Simulation summary

1. tetragonal CsPb2Cl5 (No. 140): r²SCAN+rVV10 rms displacement along one axis at 0 K (Cs) 0.049 Å, rms displacement along one axis at 0 K (Pb) 0.043 Å, rms displacement along one axis at 0 K (Cl) 0.063 Å
2. monoclinic MnNiSi2 (No. 4): r2SCAN shear modulus 110 GPa, Young's modulus 276 GPa, Poisson ratio 0.25, density 6.26 g/cm³, hydrostatic bulk modulus 185 GPa, universal anisotropy index 0.03